Crystal; Symmetry; Functional; Result
monoclinic SiSe₂O₆; P2₁/c, no. 14; r2SCAN+D3(BJ); volume of the conventional unit cell (Z = 2) 231.7 Å³
hexagonal Ti₃CuN₂; P6₃/mmc, no. 194; HISS; "volume of the conventional unit cell 135.4 Å³; number of atoms in the cell 12"
tetragonal ThIr₂Ge₂; P4/nmm, no. 129; DFT-r2SCAN; "volume of the conventional unit cell 183.5 Å³; number of formula units Z 2; volume per atom 18.35 Å³"
rhombohedral SrLa₂FeO₆; R3̄, no. 148; DFT-PBEsol; "unit cell volume (hexagonal axes) 408.9 Å³; number of atoms in the cell 30"
trigonal CaAl₉Sn₅; P3, no. 143; DFT-r2SCAN; conventional cell volume (15 atoms) 362.2 Å³
rhombohedral InGa₃AlN₅; R3m, no. 160; DFT-r2SCAN; "cell volume (hexagonal axes) 359.5 Å³; number of formula units Z 3"
cubic La₆Mg₂₃As; Fm3̄m, no. 225; DFT-r2SCAN; "cell volume 3145 Å³; number of formula units Z 4; volume per atom 26.21 Å³"
tetragonal SrCaCu₂O₄; P4/mmm, no. 123; DFT-PBEsol; "volume of the conventional unit cell (8 atoms) 98.02 Å³; volume per atom 12.25 Å³"
rhombohedral SrB₂S₄; R3̄, no. 148; DFT-r2SCAN; "volume of the conventional unit cell (hexagonal axes, Z = 9) 1424 Å³; volume per atom 22.61 Å³"
monoclinic Lu₃InSe₆; C2/m, no. 12; r2SCAN+rVV10; "unit cell volume (20 atoms) 526.6 Å³; volume per atom 26.33 Å³"
Sr2Hg2PAs; P-6m2; WC; "cell volume 154.1 Å³; number of formula units Z 1; volume per atom 25.68 Å³"
Zr2P2O; C2/m; AM05; "cell volume V 361.7 Å³; number of formula units Z 4; volume per atom 18.08 Å³"
tetragonal Fe₃Al₄Ge; P4/nmm, no. 129; DFT-r2SCAN; "unit cell volume 200.6 Å³; number of atoms in the cell 16; volume per atom 12.54 Å³"
rhombohedral RbTi₂V₃O₁₂; R3̄c, no. 167; r2SCAN+U; "unit cell volume (hexagonal axes) 1658 Å³; number of formula units Z 6"
hexagonal ZnSe; P6₃mc, no. 186; PET-OMAD-S (machine-learned potential); cell volume (20 atoms) 447.4 Å³
rutile WO₂; -; RPBE; "unit cell volume 68.96 Å³; number of formula units Z 2"